Calculated properties

Compound & Symmetry & Method & ν of the strongest IR band [cm-1] & Intensity of the strongest IR band [km/mol] & ΣI_IR [km/mol] & Highest longitudinal-optic (LO) polar mode frequency [cm-1] \\
\hline
orthorhombic YCu3O2(SeO3)2Cl & Pmmn & r2SCAN and HSE06 & 684 & 1191 & 6670 & 825 \\
MgAs4 & P41212 & DFT (r2SCAN) & 251 & 177 & 801 & 300 \\